When Mn3Fe3GeAs2 (P-62m) is calculated with r2SCAN meta-GGA, the volumetric mass density is 7.19 g/cm^3, the crystal binding energy relative to isolated atoms is 3.89 eV per atom and the electronic density of states at the Fermi level N(EF) is 0.52 per eV per atom.
We ran r2SCAN meta-GGA on GdLi₂KN₂ (P-3m1) and found that its net magnetic moment μ is 1.17 Bohr magnetons per atom.
When TlOCN (Ima2) is calculated with rev-vdW-DF2, the net magnetic moment μ is 0.00 Bohr magnetons per atom.
When MgZnSe2 (P3m1) (-1% biaxial strain in the (0001) plane) is calculated with HSE06@PBE, the calculated Eg (direct) is 2.679 eV.